According to r2SCAN+rVV10, InZnAsTe (R3m, rhombohedral) (at a temperature of 300 K) has a median mean free path (MFP) of heat-conducting phonons of 200 nm, a κ-weighted median phonon speed of 2.0 km s⁻¹ and a median phonon lifetime (heat-carrying modes) of 100 ps.